Task: estimate the HSE06 result for MnFeF5 (space group C2/c).
Answer: theoretical energy band gap 2.7 eV

Task: estimate the r2SCAN+U and HSE06 result for Pt₂PdFeO₆ (space group Cmmm).
Answer: ε(0) 11

Task: estimate the r2SCAN with HSE06 band edges result for a carbon-for-oxygen substitution (CO) in orthorhombic silver aluminum oxide (site 4a: 0.12 0.17 0.44).
Answer: (-/0) thermodynamic transition level above the valence band edge 2.18 eV and (-/0) thermodynamic transition level below the conduction band edge 0.21 eV

Task: estimate the r2SCAN+rVV10 result for CaAgCsBr₄ (space group P2₁/m).
Answer: E_above_hull 60 meV/atom, cohesive energy per atom 3.40 eV per atom and calculated density 4.27 g cm⁻³

Q: What does r²SCAN give for Ti4VZn5 (space group Pmmm)?
A: The logarithmic derivative of the magnetic moment with respect to volume is 1.38 and the bulk modulus of elasticity is 115 GPa.

Task: estimate the vdW-DF2 result for KTlH2F4 (space group I422).
Answer: formation energy from the elements -2.2 eV per atom

Task: estimate the r2SCAN + spin-orbit coupling result for conduction electrons in indium titanate (space group Pnma).
Answer: Seebeck coefficient (1e+18 cm⁻³ doping, 300 K) -347 uV/K, Seebeck coefficient (1e+19 cm⁻³ doping, 300 K) -163 uV/K and Seebeck coefficient (1e+20 cm⁻³ doping, 300 K) -48 uV/K

Q: What does r²SCAN give for CuMg₃ (space group Pnma)?
A: The imaginary dielectric function ε2 (interband only) at 3 eV is 4.1 and the imaginary dielectric function ε2 (interband only) at 5 eV is 1.5.